Computed values

Compound & Space group & Functional & Result \\
\hline
Nb2GaSn3 & Fdd2 & PET-MAD-S 1.6 (machine-learned potential) & unit-cell volume 1046 Å³; number of formula units Z 8 \\
GaSc3AlN5 & R3m, No. 160 & PBEsol & unit-cell volume (hexagonal axes, 30 atoms) 307.1 Å³ \\
Sn3Ba4GeO12 & P1, No. 1 & PBEsol & unit-cell volume 358.6 Å³; number of formula units Z 1 \\
Pd4SrGe12 & Im-3, No. 204 & r2SCAN & unit-cell volume (Z = 2) 654.5 Å³ \\